LaPd$_4$Au$_2$ (I4/mmm, No. 139)
functional: DFT (r2SCAN)
La 5d contribution to N(E$_F$) in states per eV per La atom: 0.40
La 4f contribution to N(E$_F$) in states per eV per La atom: 0.045
Pd 4d contribution to N(E$_F$) in states per eV per Pd atom: 0.22
Au 5d contribution to N(E$_F$) in states per eV per Au atom: 0.12

NaLaGa$_4$ (P$\bar{6}$m2, No. 187)
functional: DFT (r2SCAN)
La 5d contribution to N(E$_F$) in states per eV per La atom: 0.073
La 4f contribution to N(E$_F$) in states per eV per La atom: 0.020
Ga 4s contribution to N(E$_F$) in states per eV per Ga atom: 0.011
Ga 4p contribution to N(E$_F$) in states per eV per Ga atom: 0.031

Co$_3$Pd (P6$_3$/mmc, No. 194)
functional: DFT (r2SCAN)
Co 3d contribution to N(E$_F$) in states per eV per Co atom: 0.41
Pd 4d contribution to N(E$_F$) in states per eV per Pd atom: 0.10

Ca$_3$NiAg (P2$_1$/m, No. 11)
functional: DFT (r2SCAN)
Ca 3d contribution to N(E$_F$) in states per eV per Ca atom: 0.43
Ni 3d contribution to N(E$_F$) in states per eV per Ni atom: 0.54
Ag 4d contribution to N(E$_F$) in states per eV per Ag atom: 0.023

Sr$_2$PtAu$_3$In$_4$ (P$\bar{4}$m2, No. 115)
functional: DFT (r2SCAN)
Sr 4d contribution to N(E$_F$) in states per eV per Sr atom: 0.50
Pt 5d contribution to N(E$_F$) in states per eV per Pt atom: 0.27
Au 5d contribution to N(E$_F$) in states per eV per Au atom: 0.086
In 5s contribution to N(E$_F$) in states per eV per In atom: 0.062
In 5p contribution to N(E$_F$) in states per eV per In atom: 0.58

La$_2$AuGa (P2$_1$/m, No. 11)
functional: DFT (r2SCAN)
La 5d contribution to N(E$_F$) in states per eV per La atom: 0.84
La 4f contribution to N(E$_F$) in states per eV per La atom: 0.098
Au 5d contribution to N(E$_F$) in states per eV per Au atom: 0.081
Ga 4s contribution to N(E$_F$) in states per eV per Ga atom: 0.027
Ga 4p contribution to N(E$_F$) in states per eV per Ga atom: 0.65

AgMnTe2 (P21/m)
functional: r2SCAN+rVV10
Ag 4d contribution to N(E$_F$) in states per eV per Ag atom: 0.075
Mn 3d contribution to N(E$_F$) in states per eV per Mn atom: 0.22
Te 5s contribution to N(E$_F$) in states per eV per Te atom: 0.008
Te 5p contribution to N(E$_F$) in states per eV per Te atom: 0.59

Y4GaSbTe2 (P2/m)
functional: r2SCAN+rVV10
Te 5p contribution to N(E$_F$) in states per eV per Te atom: 0.054

Sc3Ni20B6 (Fm-3m)
functional: DFT (r2SCAN)
Sc 3d contribution to N(E$_F$) in states per eV per Sc atom: 0.28
Ni 3d contribution to N(E$_F$) in states per eV per Ni atom: 0.59
B 2p contribution to N(E$_F$) in states per eV per B atom: 0.31

TiPt$_3$Zn$_2$ (P4/mmm, No. 123)
functional: DFT (r2SCAN)
Ti 3d contribution to N(E$_F$) in states per eV per Ti atom: 0.94
Pt 5d contribution to N(E$_F$) in states per eV per Pt atom: 0.23
Zn 3d contribution to N(E$_F$) in states per eV per Zn atom: 0.007

Mg4Pd7Au (P-1)
functional: DFT (r2SCAN)
Pd 4d contribution to N(E$_F$) in states per eV per Pd atom: 0.26
Au 5d contribution to N(E$_F$) in states per eV per Au atom: 0.11

Ca4Cu3Ge (Pmm2)
functional: DFT (r2SCAN)
Ca 3d contribution to N(E$_F$) in states per eV per Ca atom: 0.46
Cu 3d contribution to N(E$_F$) in states per eV per Cu atom: 0.064
Ge 4s contribution to N(E$_F$) in states per eV per Ge atom: 0.019
Ge 4p contribution to N(E$_F$) in states per eV per Ge atom: 0.42

B2 ScPd
functional: DFT (r2SCAN)
Sc 3d contribution to N(E$_F$) in states per eV per Sc atom: 0.65
Pd 4d contribution to N(E$_F$) in states per eV per Pd atom: 0.18

Ag$_3$Zn$_3$Al$_2$ (C2/m, No. 12)
functional: DFT (r2SCAN)
Ag 4d contribution to N(E$_F$) in states per eV per Ag atom: 0.043
Zn 3d contribution to N(E$_F$) in states per eV per Zn atom: 0.006
Al 3p contribution to N(E$_F$) in states per eV per Al atom: 0.25

Zr$_2$Zn$_{15}$Al$_2$ (R$\bar{3}$m, No. 166)
functional: DFT (r2SCAN)
Zr 4d contribution to N(E$_F$) in states per eV per Zr atom: 1.21
Zn 3d contribution to N(E$_F$) in states per eV per Zn atom: 0.008
Al 3p contribution to N(E$_F$) in states per eV per Al atom: 0.20

YbFeNiGe2 (I-4m2)
functional: DFT (r2SCAN)
Yb 5d contribution to N(E$_F$) in states per eV per Yb atom: 0.33
Yb 4f contribution to N(E$_F$) in states per eV per Yb atom: 1.48
Fe 3d contribution to N(E$_F$) in states per eV per Fe atom: 1.35
Ni 3d contribution to N(E$_F$) in states per eV per Ni atom: 0.66
Ge 4s contribution to N(E$_F$) in states per eV per Ge atom: 0.027
Ge 4p contribution to N(E$_F$) in states per eV per Ge atom: 0.28

NbMn4Fe (F-43m)
functional: DFT (r2SCAN)
Nb 4d contribution to N(E$_F$) in states per eV per Nb atom: 0.45
Mn 3d contribution to N(E$_F$) in states per eV per Mn atom: 0.53
Fe 3d contribution to N(E$_F$) in states per eV per Fe atom: 1.02

SrZn$_2$In$_5$ (Immm, No. 71)
functional: DFT (r2SCAN)
Sr 4d contribution to N(E$_F$) in states per eV per Sr atom: 0.30
Zn 3d contribution to N(E$_F$) in states per eV per Zn atom: 0.009
In 5s contribution to N(E$_F$) in states per eV per In atom: 0.15
In 5p contribution to N(E$_F$) in states per eV per In atom: 0.27

MgHf$_2$Zr (P4/mmm, No. 123)
functional: DFT (r2SCAN)
Hf 5d contribution to N(E$_F$) in states per eV per Hf atom: 1.17
Zr 4d contribution to N(E$_F$) in states per eV per Zr atom: 0.59

Ca$_5$Ni$_4$ (C2/m, No. 12)
functional: DFT (r2SCAN)
Ca 3d contribution to N(E$_F$) in states per eV per Ca atom: 0.24
Ni 3d contribution to N(E$_F$) in states per eV per Ni atom: 0.42

Y$_5$SiTe$_4$ (I4/m, No. 87)
functional: r2SCAN+rVV10
Y 4d contribution to N(E$_F$) in states per eV per Y atom: 0.81
Si 3p contribution to N(E$_F$) in states per eV per Si atom: 0.083
Te 5s contribution to N(E$_F$) in states per eV per Te atom: 0.005
Te 5p contribution to N(E$_F$) in states per eV per Te atom: 0.076

TbCo2B2 (I4/mmm)
functional: DFT (r2SCAN)
Tb 5d contribution to N(E$_F$) in states per eV per Tb atom: 0.35
Co 3d contribution to N(E$_F$) in states per eV per Co atom: 0.35
B 2p contribution to N(E$_F$) in states per eV per B atom: 0.14

CaIr$_6$Si$_4$ (P$\bar{6}$m2, No. 187)
functional: DFT (r2SCAN)
Ca 3d contribution to N(E$_F$) in states per eV per Ca atom: 0.18
Ir 5d contribution to N(E$_F$) in states per eV per Ir atom: 0.33
Si 3p contribution to N(E$_F$) in states per eV per Si atom: 0.13

Pt$_3$AlB (R$\bar{3}$c, No. 167)
functional: DFT (r2SCAN)
Pt 5d contribution to N(E$_F$) in states per eV per Pt atom: 0.11
Al 3p contribution to N(E$_F$) in states per eV per Al atom: 0.10
B 2p contribution to N(E$_F$) in states per eV per B atom: 0.10

AgTi$_4$Se$_8$ (F$\bar{4}$3m, No. 216)
functional: DFT (r2SCAN)
Ag 4d contribution to N(E$_F$) in states per eV per Ag atom: 0.014
Ti 3d contribution to N(E$_F$) in states per eV per Ti atom: 0.60
Se 4p contribution to N(E$_F$) in states per eV per Se atom: 0.044

Sc$_2$RhAu (P4/mmm, No. 123)
functional: DFT (r2SCAN)
Sc 3d contribution to N(E$_F$) in states per eV per Sc atom: 0.54
Rh 4d contribution to N(E$_F$) in states per eV per Rh atom: 0.43
Au 5d contribution to N(E$_F$) in states per eV per Au atom: 0.11

ZrMo4 (I4/m)
functional: DFT (r2SCAN)
Zr 4d contribution to N(E$_F$) in states per eV per Zr atom: 0.43
Mo 4d contribution to N(E$_F$) in states per eV per Mo atom: 0.44

CaRhGe$_3$ (Cmmm, No. 65)
functional: DFT (r2SCAN)
Ca 3d contribution to N(E$_F$) in states per eV per Ca atom: 0.27
Rh 4d contribution to N(E$_F$) in states per eV per Rh atom: 0.56
Ge 4s contribution to N(E$_F$) in states per eV per Ge atom: 0.041
Ge 4p contribution to N(E$_F$) in states per eV per Ge atom: 0.32

Hf$_5$AgSn$_3$ (P6$_3$/mcm, No. 193)
functional: DFT (r2SCAN)
Hf 5d contribution to N(E$_F$) in states per eV per Hf atom: 0.92
Ag 4d contribution to N(E$_F$) in states per eV per Ag atom: 0.042
Sn 5s contribution to N(E$_F$) in states per eV per Sn atom: 0.017
Sn 5p contribution to N(E$_F$) in states per eV per Sn atom: 0.11

HfCo$_6$Al$_5$ (Cmmm, No. 65)
functional: DFT (r2SCAN)
Hf 5d contribution to N(E$_F$) in states per eV per Hf atom: 0.20
Co 3d contribution to N(E$_F$) in states per eV per Co atom: 0.29
Al 3p contribution to N(E$_F$) in states per eV per Al atom: 0.12

LaYAsSe (R3m, No. 160)
functional: r2SCAN+rVV10
La 5d contribution to N(E$_F$) in states per eV per La atom: 0.61
La 4f contribution to N(E$_F$) in states per eV per La atom: 0.12
Y 4d contribution to N(E$_F$) in states per eV per Y atom: 0.52
As 4s contribution to N(E$_F$) in states per eV per As atom: 0.002
As 4p contribution to N(E$_F$) in states per eV per As atom: 0.070
Se 4p contribution to N(E$_F$) in states per eV per Se atom: 0.066

MnInSn$_2$Se$_5$ (Cmc2$_1$, No. 36)
functional: r2SCAN+rVV10
Mn 3d contribution to N(E$_F$) in states per eV per Mn atom: 0.17
In 5s contribution to N(E$_F$) in states per eV per In atom: 0.003
In 5p contribution to N(E$_F$) in states per eV per In atom: 0.006
Sn 5s contribution to N(E$_F$) in states per eV per Sn atom: 0.075
Sn 5p contribution to N(E$_F$) in states per eV per Sn atom: 0.048
Se 4p contribution to N(E$_F$) in states per eV per Se atom: 0.17